Ir$_{5}$RhSi$_{4}$ (space group C2/m, #12), biaxially strained by +2.4% in the (001) plane / GGA-PBEsol / mean atomic volume: 14.4 Å^3/atom
zirconium pentatelluride (ZrTe$_{5}$) (space group Cmcm, #63) / vdW-DF3-opt2 / theoretical density: 6.07 g/cm3 / energy relative to competing phases: -2 meV/atom / density of states at the Fermi level: 0.06 per eV per atom [measured: density 6.079 g/cm³ (298 K, pycnometry)]